Calculated properties

Crystal  Space group  System  Theory  Remark  Result  measured
zinc thiogallate  P-42m, no. 111  Eu_Zn center  r2SCAN with HSE06 band edges  -  ZPL (e⁻ capture at q = +1) 2.12 eV; Franck–Condon relaxation energy on electron trapping by the +1 charge state 0.17 eV; Eem (radiative e⁻ capture, initial charge +1) 1.94 eV; emission FWHM at 300 K for electron capture in charge state +1 0.22 eV  -
RbInO  C2/m  -  r2SCAN+rVV10  -  electron occupation of the 4p subshell per rubidium atom 5.9; barycentre of the filled part of the Rb 4p band referenced to the valence band edge Ev -11.96 eV; electron occupation of the 5s subshell per indium atom 1.3; barycentre of the filled part of the In 5s band referenced to the valence band edge Ev -3.75 eV; electron occupation of the 5p subshell per indium atom 1.2; barycentre of the filled part of the In 5p band referenced to the valence band edge Ev -2.35 eV  -
Sr2V0.75Sn0.25O4  I4/mmm, no. 139  random substitutional alloy  r2SCAN+U  -  E_f -2.93 eV/atom  -
KSnF5  C2/c  -  r2SCAN shifted to the HSE06 gap  -  n (E ∥ c, λ = 589 nm) 1.35; index of refraction for b-polarized light (589 nm) 1.37; refractive index at 589 nm normal to the bc plane 1.37  -
Rb2PtBr2F4  I4/mmm, no. 139  -  DFT (r2SCAN)  -  calculated VBM–CBM gap 1.74 eV  -
SrCaYBiO6  P-1, no. 2  hole carriers  r2SCAN + spin-orbit coupling  -  thermopower S with 1e+18 carriers/cm³ at 600 K 825 μV/K; thermopower S with 1e+19 carriers/cm³ at 600 K 627 μV/K; thermopower S with 1e+20 carriers/cm³ at 600 K 429 μV/K; thermopower S with 1e+21 carriers/cm³ at 600 K 235 μV/K  -
Y3RuSi2  Pnma  -  DFT (r2SCAN)  -  principal component of the electric field gradient at the ruthenium site 13.4 ×10²¹ V/m²; EFG asymmetry (Ru) 0.08; Ru NQCC (absolute value) 149 MHz; highest Ru NQR frequency 44.7 MHz  -
HfTi2Ni3PdAs4  Pm, no. 6  -  DFT (r2SCAN)  -  single-crystal elastic constant C46 -1.0 GPa  -
Ba2MgSeO6  Fm-3m  -  r2SCAN+D4  -  lowest optical-branch frequency at the BZ center (negative for an imaginary mode) 140.5 1/cm; direction-averaged optical dielectric constant 4.030; orientationally averaged refractive index in the long-wavelength limit 2.008; extraordinary minus ordinary refractive index 0.000  -
Rb2Si4O9  P2_1/m, no. 11  -  DFT (r2SCAN)  -  E_f -2.82 eV/atom  Rb2Si4O9 (phase not stated): formation enthalpy = -1030 kcal/mol (298 K)
SrRhTeO6(10-10)  P-31c, no. 163  terminated by Te (out of RhTe), with a half-occupied layer of O, a half-occupied layer of O, Rh (out of RhTe) and Sr2O4 beneath  DFT (r2SCAN)  -  magnetic moment within the atomic spheres of the uppermost Rh atoms 0.53 Bohr magnetons  -
Ca8Ag2Al  C2/m, no. 12  -  DFT (r2SCAN)  -  Ca-3d N(EF) per eV per Ca atom 0.49; Ag-4d N(EF) per eV per Ag atom 0.022; Al-3p N(EF) per eV per Al atom 0.65  -
Ti4AuIn  Cmmm, no. 65  -  DFT (r2SCAN)  -  avg. Bader vol. (Ti) 14.2 Å^3; avg. Bader vol. (Au) 25.7 Å^3; avg. Bader vol. (In) 21.0 Å^3  -
CeNiUO6  P-31c, no. 163  -  r2SCAN+U  -  NN Ni–O separation 2.08 Å; NN U–O separation 2.08 Å; NN Ce–O separation 2.28 Å  -
CdAsO2F  P21/m  -  DFT (r2SCAN)  -  electron effective mass mn* (density of states) 1.0 m₀; effective conduction band density of states (300 K) 2.5e+19 cm⁻³; energy separation between the two lowest conduction bands 2.24 eV; hole eff. mass 1.5 m₀; valence band DOS mass 1.9 m₀; effective density of states in the valence band at 300 K 6.4e+19 cm⁻³  -
Mg16TaAl12  R3m, no. 160  -  DFT (r2SCAN)  -  cell volume per atom 19.2 Å³/atom  -
defect chalcopyrite zinc aluminum selenide  -  temperature: 600 K  DFT (r2SCAN)  -  wavenumber below which vibrational modes carry 50% of the heat current 43 1/cm; wavenumber below which vibrational modes carry 90% of the heat current 81 1/cm  -
La2MgZn6  P-3m1, no. 164  -  DFT (r2SCAN)  -  E_f -0.28 eV/atom  -
SrMgS2O8  R-3, no. 148  -  r2SCAN+D4  without LO-TO splitting  highest-frequency Γ mode without LO–TO splitting 1182 1/cm  -
Eu2Au3In4  P-62m, no. 189  -  DFT (r2SCAN)  -  net magnetization 0.00 μ_B/atom  -
Ba4Ta2WO12  R3m, no. 160  -  DFT (r2SCAN)  -  powder SHG coefficient 2.19 pm/V; maximum SHG coefficient d for parallel pump and harmonic polarizations 3.16 pm/V; nonlinear optical Miller delta δM 0.054 pm/V  -
a-Al0.52Ti0.4Sc0.08O1.7  -  -  DFT (r2SCAN)  a learned potential made the glass  static relative permittivity 16.511  -
Pr12Ni6Bi  Im-3  -  r2SCAN+rVV10  -  E_f -0.28 eV/atom  -
YPd2Zn  Pmmn, no. 59  -  DFT (r2SCAN)  -  E_f -0.77 eV/atom  -